Computed values

When Co2SiSn2 [No. 164] is calculated with r2SCAN, the cell volume is 86.59 Å³ and the number of formula units Z is 1.
We ran r2SCAN on MnOs [No. 221] and found that its cell volume (2 atoms) is 26.90 Å³.
When Mn5Si3-type Si3Y5 is calculated with LAK, the cell volume (16 atoms) is 403.4 Å³.
When HfSe8Zr3 [No. 1] is calculated with AM05, the cell volume is 272.1 Å³ and the number of formula units Z is 1.
When CuH2Li [No. 123] is calculated with PBEsol, the cell volume is 30.96 Å³ and the number of atoms in the cell is 4.
We ran LDA on stannite-type CZGS and found that its cell volume (Z = 2) is 282.8 Å³.
We ran MACE-MPA-0 (machine-learned potential) on wolframite-type scandium orthotantalate and found that its cell volume is 143.7 Å³, its number of atoms in the cell is 12 and its volume per atom is 11.98 Å³.
We ran PET-MAD-S 1.6 (machine-learned potential) on Cd3Hg2SSe4 [R3m] and found that its cell volume (hexagonal axes) is 854.5 Å³ and its number of formula units Z is 3.
When CGeSi [No. 44] is calculated with HSE06, the cell volume is 170.0 Å³ and the number of atoms in the cell is 12.
When Ca6Ge5Ni [No. 11] is calculated with PBEsol, the cell volume (24 atoms) is 573.1 Å³.
When Al2Ba2H11Na [No. 139] is calculated with r2SCAN, the cell volume is 443.5 Å³, the number of formula units Z is 2 and the volume per atom is 13.86 Å³.
When Al3CoCu [No. 156] is calculated with r2SCAN, the cell volume (5 atoms) is 69.32 Å³.
We ran PBE on O6PbSrTi2 [No. 121] and found that its cell volume is 246.3 Å³ and its number of formula units Z is 2.
When K2TiWO6 [Fm-3m] is calculated with r²SCAN+rVV10, the cell volume (40 atoms) is 474.0 Å³.
We ran r²SCAN+U on NiMn2O4 (nickel manganite) [No. 36] and found that its cell volume (Z = 4) is 268.5 Å³ and its volume per atom is 9.590 Å³.
When Cu2Ge2La [No. 139] is calculated with r2SCAN, the cell volume (10 atoms) is 180.8 Å³ and the volume per atom is 18.08 Å³.